Computed values

ScNiC2 (space group P4/nmm) | DFT-r2SCAN | resistivity rise at 300 K 0.45 % per K | resistivity at 77 K 2.6 μΩ cm | resistivity of 8nm wire along best of three axes at 300 K 46 μΩ cm | current weighted mean free path at 300 K 4.9 nm | Drude lifetime at 300 K 10 fs | electronic thermal conductivity by Wiedemann Franz at 300 K 23 W/(m K)
Hf5Rh6Pd (space group Immm, #71) | DFT-r2SCAN | mean Bader basin volume (Hf) 12.7 Å³ | mean Bader basin volume (Rh) 19.7 Å³ | mean Bader basin volume (Pd) 17.9 Å³